{"formula": "BaCu3Ga", "sg": "Imma", "xc": "r²SCAN", "plasma frequency [eV]": 3.35, "rms Fermi velocity [×10⁵ m/s]": 4.74, "resistivity times mean free path [×10⁻¹⁶ Ω m²]": 21.8, "lowest plasma frequency [eV]": 3.09, "highest plasma frequency [eV]": 3.53, "resistivity times mean free path along best axis [×10⁻¹⁶ Ω m²]": 19.5}
{"formula": "InGa4Al", "sg": "C2/m", "xc": "r²SCAN", "colour CIELAB (L*)": 94, "colour CIELAB (a*)": 0.00, "colour CIELAB (b*)": -1, "colour CIELAB (C*)": 1}